CaAuBi (F-43m) was studied in ab initio molecular dynamics (r2SCAN, at a learned potential's melting point), where its heat of fusion by ab initio dynamics equals 71.4 kJ/mol, its change of volume on melting equals 4.7 %, its volume of the crystal at the calculated melting point, by ab initio dynamics equals 29.23 Å³ per atom, its density of the melt at the calculated melting point, by ab initio dynamics equals 8.06 g/cm³ and its density of states at the Fermi level of the melt at the calculated melting point, by ab initio dynamics equals 0.38 per eV and atom. InPd2Tm2 (P4/mbm) was studied in ab initio molecular dynamics (r2SCAN, at a learned potential's melting point), where its heat of fusion by ab initio dynamics equals 113.5 kJ/mol, its change of volume on melting equals 5.3 %, its volume of the crystal at the calculated melting point, by ab initio dynamics equals 22.46 Å³ per atom, its density of the melt at the calculated melting point, by ab initio dynamics equals 9.34 g/cm³, its mean diffusion coefficient of the melt's atoms at the calculated melting point, by ab initio dynamics equals 1.4 10⁻⁵ cm²/s and its density of states at the Fermi level of the melt at the calculated melting point, by ab initio dynamics equals 0.56 per eV and atom. Al9Ca5 (R-3m) was studied in ab initio molecular dynamics (r2SCAN+rVV10, at a learned potential's melting point), where its heat of fusion by ab initio dynamics equals 321 kJ/mol, its change of volume on melting equals 10.9 %, its volume of the crystal at the calculated melting point, by ab initio dynamics equals 24.05 Å³ per atom, its density of the melt at the calculated melting point, by ab initio dynamics equals 1.97 g/cm³, its mean diffusion coefficient of the melt's atoms at the calculated melting point, by ab initio dynamics equals 2.4 10⁻⁵ cm²/s and its density of states at the Fermi level of the melt at the calculated melting point, by ab initio dynamics equals 0.52 per eV and atom. SnTeZr (P4/nmm) was studied in ab initio molecular dynamics (r2SCAN, at a learned potential's melting point), where its heat of fusion by ab initio dynamics equals 98.4 kJ/mol, its change of volume on melting equals 18.6 %, its volume of the crystal at the calculated melting point, by ab initio dynamics equals 26.05 Å³ per atom, its density of the melt at the calculated melting point, by ab initio dynamics equals 6.05 g/cm³, its mean diffusion coefficient of the melt's atoms at the calculated melting point, by ab initio dynamics equals 1.0 10⁻⁵ cm²/s and its density of states at the Fermi level of the melt at the calculated melting point, by ab initio dynamics equals 0.64 per eV and atom. Within ab initio molecular dynamics (r2SCAN, at a learned potential's melting point), Al12AuY4 (Im-3m) is found to have a heat of fusion by ab initio dynamics of 359 kJ/mol, a change of volume on melting of 8.1 %, a volume of the crystal at the calculated melting point, by ab initio dynamics of 20.40 Å³ per atom, a density of the melt at the calculated melting point, by ab initio dynamics of 3.88 g/cm³, a mean diffusion coefficient of the melt's atoms at the calculated melting point, by ab initio dynamics of 1.3 10⁻⁵ cm²/s and a density of states at the Fermi level of the melt at the calculated melting point, by ab initio dynamics of 0.49 per eV and atom. BaMg4Si3 (P4/mmm) was studied in ab initio molecular dynamics (r2SCAN, at a learned potential's melting point), where its heat of fusion by ab initio dynamics equals 240.0 kJ/mol, its change of volume on melting equals 10.8 %, its volume of the crystal at the calculated melting point, by ab initio dynamics equals 24.61 Å³ per atom, its density of the melt at the calculated melting point, by ab initio dynamics equals 2.43 g/cm³, its mean diffusion coefficient of the melt's atoms at the calculated melting point, by ab initio dynamics equals 3.8 10⁻⁵ cm²/s and its density of states at the Fermi level of the melt at the calculated melting point, by ab initio dynamics equals 0.39 per eV and atom. DyPdSb (P63mc) was studied in ab initio molecular dynamics (r2SCAN, at a learned potential's melting point), where its heat of fusion by ab initio dynamics equals 93.9 kJ/mol, its change of volume on melting equals 7.8 %, its volume of the crystal at the calculated melting point, by ab initio dynamics equals 24.56 Å³ per atom, its density of the melt at the calculated melting point, by ab initio dynamics equals 8.17 g/cm³, its mean diffusion coefficient of the melt's atoms at the calculated melting point, by ab initio dynamics equals 2.8 10⁻⁵ cm²/s and its density of states at the Fermi level of the melt at the calculated melting point, by ab initio dynamics equals 0.45 per eV and atom. Ge3Y2 (Immm) was studied in ab initio molecular dynamics (r2SCAN, at a learned potential's melting point), where its heat of fusion by ab initio dynamics equals 105.0 kJ/mol, its change of volume on melting equals 6.4 %, its volume of the crystal at the calculated melting point, by ab initio dynamics equals 24.04 Å³ per atom, its density of the melt at the calculated melting point, by ab initio dynamics equals 5.14 g/cm³, its mean diffusion coefficient of the melt's atoms at the calculated melting point, by ab initio dynamics equals 1.9 10⁻⁵ cm²/s and its density of states at the Fermi level of the melt at the calculated melting point, by ab initio dynamics equals 0.51 per eV and atom.